Computed values

| Compound | Symmetry | Method | Remark | Result |
|---|---|---|---|---|
| InSb2S4F | C2/m, No. 12 | HSE06 + spin-orbit coupling | - | equilibrium electron-hole pair density of the undoped crystal at 900 K 1.3e+15 cm^-3 |
| RuPSe | P2_1/c, No. 14 | HSE06 + spin-orbit coupling | - | equilibrium electron-hole pair density of the undoped crystal at 600 K 3.9e+16 cm^-3; equilibrium electron-hole pair density of the undoped crystal at 900 K 1.1e+18 cm^-3 |
| Bi2Ca2O2S3 | C2/m, No. 12 | r²SCAN + spin-orbit coupling | - | equilibrium electron-hole pair density of the undoped crystal at 900 K 1.7e+16 cm^-3 |
| RhAgF4 | P2_1/c, No. 14 | r²SCAN + spin-orbit coupling | The undoped crystal's own electrons and holes change the coefficient by 10 μV/K or more up to 10¹⁸ per cm³ at 600 K and up to 10¹⁹ at 900 K, and the second set's often at heavier doping and lower temperature too. Those values hang on the gap, and on giving electrons and holes the same relaxation time. r2SCAN usually makes a gap too narrow. HSE06 gives these bands a gap of 2.27 eV | equilibrium electron-hole pair density of the undoped crystal at 600 K 1.6e+17 cm^-3; equilibrium electron-hole pair density of the undoped crystal at 900 K 4.3e+18 cm^-3 |
| cubic SnMg2 | - | r²SCAN + spin-orbit coupling | The undoped crystal's own electrons and holes change the coefficient by 10 μV/K or more up to 10¹⁹ per cm³ at 300 K, up to 10²⁰ at 600 K and up to 10²⁰ at 900 K, and the second set's often at heavier doping and lower temperature too. Those values, of which some even have their sign reversed, hang on the gap, and on giving electrons and holes the same relaxation time. r2SCAN usually makes a gap too narrow. HSE06 gives these bands a gap of 0.03 eV | equilibrium electron-hole pair density of the undoped crystal at 300 K 4.2e+18 cm^-3; equilibrium electron-hole pair density of the undoped crystal at 600 K 2e+19 cm^-3; equilibrium electron-hole pair density of the undoped crystal at 900 K 5e+19 cm^-3 |
| InP5 | Pmc2_1, No. 26 | HSE06 + spin-orbit coupling | - | equilibrium electron-hole pair density of the undoped crystal at 600 K 1.3e+16 cm^-3; equilibrium electron-hole pair density of the undoped crystal at 900 K 5.2e+17 cm^-3 |
| In2ZnAg2S5 | Cm, No. 8 | r²SCAN + spin-orbit coupling | The undoped crystal's own electrons and holes change the coefficient by 10 μV/K or more up to 10¹⁸ per cm³ at 600 K and up to 10¹⁹ at 900 K, and the second set's often at heavier doping and lower temperature too. Those values, of which some even have their sign reversed, hang on the gap, and on giving electrons and holes the same relaxation time. r2SCAN usually makes a gap too narrow. HSE06 gives these bands a gap of 1.25 eV | equilibrium electron-hole pair density of the undoped crystal at 600 K 7.8e+16 cm^-3; equilibrium electron-hole pair density of the undoped crystal at 900 K 9.9e+17 cm^-3 |
| AgNbP2O8 | C2/m, No. 12 | r²SCAN + spin-orbit coupling | The holes are so heavy that they may hop rather than move in bands, which the calculation assumes | equilibrium electron-hole pair density of the undoped crystal at 900 K 1.3e+16 cm^-3 |
| Cd2Ba5Sb4O2 | C2/m, No. 12 | r²SCAN + spin-orbit coupling | The undoped crystal's own electrons and holes change the coefficient by 10 μV/K or more up to 10¹⁸ per cm³ at 300 K, up to 10²⁰ at 600 K and up to 10²⁰ at 900 K, and the second set's often at heavier doping and lower temperature too. Those values, of which some even have their sign reversed, hang on the gap, and on giving electrons and holes the same relaxation time. r2SCAN usually makes a gap too narrow. HSE06 gives these bands a gap of 0.37 eV | equilibrium electron-hole pair density of the undoped crystal at 300 K 8.2e+17 cm^-3; equilibrium electron-hole pair density of the undoped crystal at 600 K 1.1e+19 cm^-3; equilibrium electron-hole pair density of the undoped crystal at 900 K 3.3e+19 cm^-3 |
| Ag2MgGeSe4 | I-4 | HSE06 + spin-orbit coupling | - | equilibrium electron-hole pair density of the undoped crystal at 900 K 2.5e+15 cm^-3 |
| PdLaSb | P6_3/mmc, No. 194 | r²SCAN + spin-orbit coupling | The undoped crystal's own electrons and holes change the coefficient by 10 μV/K or more up to 10²⁰ per cm³ at 300 K, up to 10²⁰ at 600 K and up to 10²⁰ at 900 K, and the second set's often at heavier doping and lower temperature too. Those values, of which some even have their sign reversed, hang on the overlap, and on giving electrons and holes the same relaxation time | equilibrium electron-hole pair density of the undoped crystal at 300 K 1.7e+20 cm^-3; equilibrium electron-hole pair density of the undoped crystal at 600 K 2.6e+20 cm^-3; equilibrium electron-hole pair density of the undoped crystal at 900 K 3.6e+20 cm^-3 |